## AcRhS$_3$ (space group Pnma, no. 62)
G0W0 with spin-orbit coupling results
calculated band gap: 1.55 eV

## BaSbI (space group Cmcm, no. 63)
r²SCAN+rVV10 results
ε′(633 nm): 0.01
ε$_2$ at 633 nm: 1.5

## Y4O5 (space group P2)
r²SCAN+rVV10 results
cell volume per atom: 16.6 Å³/atom

## TiAgB (space group R3m, no. 160)
r2SCAN meta-GGA results
width of the photon-energy range with hyperbolic dispersion: 0.00 eV
interband ε$_2$ averaged over 800–2500 nm: 54

## AgNiF$_3$ (space group R$\bar{3}$c, no. 167)
r²SCAN+U results
mean Ag on-site force constant: 53 N/m
mean Ni on-site force constant: 227 N/m
mean F on-site force constant: 100 N/m

## SnIn4Se7 (space group P-3m1)
rVV10 results
ΔE$_f$: -0.46 eV per atom

## γ-AgI(110) deposited on tetragonal InGaSb$_2$(100) [zincblende (110)]
r²SCAN+rVV10 with dielectric-dependent hybrid r²SCAN band edges results
remark: not checked against measurements
valence band discontinuity ΔE$_v$ (positive if higher in AgI): -1.67 eV
conduction band discontinuity ΔE$_c$ (positive if higher in AgI): 1.24 eV

## LaAl(BO$_3$)$_2$ (space group R$\bar{3}$, no. 148), electron transport
HSE06 with spin–orbit coupling results
S at carrier concentration 1e+18 cm⁻³ and T = 300 K: -720 uV/K
S at carrier concentration 1e+19 cm⁻³ and T = 300 K: -522 uV/K
S at carrier concentration 1e+20 cm⁻³ and T = 300 K: -327 uV/K
S at carrier concentration 1e+21 cm⁻³ and T = 300 K: -150 uV/K

## Ca$_2$YAgSe$_4$ (space group P2/m, no. 10)
r2SCAN meta-GGA results
elastic-constant Debye temperature T$_D$: 278.0 K

## In$_7$GaP$_8$ (space group F$\bar{4}$3m, no. 216), oxygen on the phosphorus site, crystallographic site 16e, x/a = 0.88, y/b = 0.88, z/c = 0.88
r²SCAN+rVV10 with HSE06 band edges results
emission bandwidth at 300 K for hole capture by a center of charge 0: 0.20 eV

## TmFeO$_3$ (space group Pnma, no. 62)
r²SCAN+U results
mean Bader charge on thulium atoms: 2.20 e
mean Bader charge on iron atoms: 1.89 e
mean Bader charge on oxygen atoms: -1.37 e

## Ti$_3$N$_4$(2 0 1) surface (space group C2/m, no. 12)
r2SCAN meta-GGA results
surface IP: 5.73 eV